Calculated properties

[r2SCAN+rVV10] NaLiCdBr4 in Imma: volume = 27.1 Å3/atom
[r2SCAN+rVV10] SeI2O6 in C2/c: volume = 16.7 Å3/atom